DFT results

r²SCAN run on LiPdAl₂ [Fm3̄m, #225] finished: average on-site IFC (Li) = 71 N/m, average on-site IFC (Pd) = 111 N/m, average on-site IFC (Al) = 111 N/m